With r2SCAN meta-GGA, we obtain for Mg3MnN [Pm-3m] a theoretical Eg of 0.00 eV.

With r2SCAN meta-GGA, we obtain for Lu2Zn3P4 [P63/mmc] a calculated density of 6.40 g/cm³, an energy relative to competing phases of 2 meV per atom and an atomization energy per atom of 3.91 eV atom⁻¹.

With r2SCAN+rVV10, we obtain for LiPo [Fm-3m] a calculated density of 7.20 g/cm³, an energy relative to competing phases of 276 meV per atom, an atomization energy per atom of 2.50 eV atom⁻¹ and an electronic DOS g(EF) of 0.71 per eV per atom.

Calculations on CdMgSSe [P3m1] with DFT (PBEsol) yield a mean atomic volume of 25.4 Å³ per atom.